Computed values

optB88-vdW gives Sc₈As₃Te₄S (space group R3̄m) a density of states within about 0.4 eV of the Fermi energy of 0.510 states/eV per atom.

r2SCAN meta-GGA predicts that Sr₅Si₂N₆ (space group C2/c) has a heat capacity per unit mass at constant volume and 298 K of 0.431 kJ/(kg K).

r2SCAN with HSE06 band edges gives Nb replacing Zr in ZrCu₂Na₂S₄ (space group C2/m) (at the chemical potential limit most favorable to the defect) a formation energy with the Fermi level at midgap of 0.65 eV.

r2SCAN meta-GGA predicts that MnP-type IrSi has a K_0 of 227 GPa.